{"formula": "YNb2Ru5B2", "sg": "Cmmm", "xc": "r2SCAN", "reflectance at 450 nm [%]": 57, "reflectance at 550 nm [%]": 56, "reflectance at 633 nm [%]": 56, "reflectance at 650 nm [%]": 56}